{"formula": "tetragonal Ba₂YPd₃Sb₄", "sg": "P4̄m2", "xc": "r²SCAN+rVV10", "imaginary dielectric function ε2 (interband only) at 3 eV": 11, "imaginary dielectric function ε2 (interband only) at 5 eV": 8.3}
{"formula": "orthorhombic HfTaPdSb₃", "sg": "I2₁2₁2₁", "xc": "HSE06", "theoretical E_gap [eV]": 0.0}
{"formula": "tetragonal CuGaGeS₄", "sg": "I4̄", "case": "600 K", "xc": "r2SCAN", "phononic part of the thermal conductivity for heat flow along the crystallographic a axis [W/mK]": 4.5, "b-direction phonon thermal conductivity kph [W/mK]": 4.5, "c-axis phonon thermal conductivity kph [W/mK]": 5.4}
{"formula": "orthorhombic MgZrTiO₅", "sg": "Cmc2₁", "xc": "PBEsol+DMFT", "largest long-lived d-shell local moment in the paramagnetic state [μ_B]": 0.023, "instantaneous d-shell moment (maximum over sites) [μ_B]": 1.167}